cubic scandium oxide in Ia-3, defect pair of an O vacancy defect and a H interstitial defect (Vac_O–H_i) / HSE06 (remark: the atom fills the vacancy) / pairing energy (Vac_O^{2+} + H_i^{-} -> (Vac_O-H_i)^{+}, isolated defects minus complex): 2.86 eV / pairing energy (Vac_O^{+} + H_i^{-} -> (Vac_O-H_i)^{0}, isolated defects minus complex): 1.18 eV
wurtzite AlN in P63mc, Si on Al's site next to Zr on Al's site / r²SCAN (remark: the host may rearrange around Si_Al–Zr_Al(-2)) / pairing energy (Si_Al^{-} + Zr_Al^{-} -> (Si_Al-Zr_Al)^{2-}, isolated defects minus complex): 1.47 eV
carbon in Fd-3m, defect pair of a substitutional Be impurity and a substitutional O impurity (Be_C–O_C) / r²SCAN / pairing energy (Be_C^{0} + O_C^{+} -> (Be_C-O_C)^{+}, isolated defects minus complex): 4.54 eV / pairing energy (Be_C^{-} + O_C^{+} -> (Be_C-O_C)^{0}, isolated defects minus complex): 5.18 eV / pairing energy (Be_C^{-} + O_C^{0} -> (Be_C-O_C)^{-}, isolated defects minus complex): 5.00 eV / pairing energy (Be_C^{2-} + O_C^{0} -> (Be_C-O_C)^{2-}, isolated defects minus complex): 2.79 eV
IGZO in P2/m, defect pair of Al at the Zn position and an In vacancy defect (Al_Zn–Vac_In), alloy in an ordered configuration / PBE0 (remark: Al_Zn–v_In can rearrange into a lower defect) / pairing energy (Al_Zn^{+} + Vac_In^{2-} -> (Al_Zn-Vac_In)^{-}, isolated defects minus complex): 0.75 eV / pairing energy (Al_Zn^{+} + Vac_In^{3-} -> (Al_Zn-Vac_In)^{2-}, isolated defects minus complex): 0.94 eV
m-hafnium oxide, defect pair of Ba at the Hf position and La at the Hf position (Ba_Hf–La_Hf) / HSE06 (remark: the host may rearrange around Ba_Hf–La_Hf(0); the host may rearrange around Ba_Hf(+1); a lower state of Ba_Hf(+1) may be missing; the host may rearrange around La_Hf(+2)) / pairing energy (Fermi level at the host's own trapped hole's level, isolated defects minus complex): -0.58 eV
sapphire (alumina), defect pair of Hf at the Al position and Zn at the Al position (Hf_Al–Zn_Al) / HSE06 / pairing energy (E_F at the VBM, isolated defects minus complex): -0.21 eV / pairing energy (E_F at midgap, isolated defects minus complex): 0.77 eV / pairing energy (neutral pair from neutral constituents, isolated defects minus complex): 6.52 eV
rutile GeO2 in P42/mnm, F on O's site next to N on O's site / r²SCAN (remark: F_O–N_O(+6) may not be converged; the host may rearrange around F_O–N_O(+6); N_O(+5) can rearrange into a lower defect; N_O(+5) may not be converged; the host may rearrange around N_O(+5)) / pairing energy (F_O^{+} + N_O^{5+} -> (F_O-N_O)^{6+}, isolated defects minus complex): -1.06 eV
monoclinic ZrO2 in P21/c, Mg on Zr's site next to N on O's site / HSE06 (remark: Mg_Zr–N_O(+5) has rearranged away from the named sites; Mg_Zr–N_O(+5) may not be converged; the host may rearrange around Mg_Zr(+2)) / pairing energy (Fermi level at the host's own trapped hole's level, isolated defects minus complex): 2.58 eV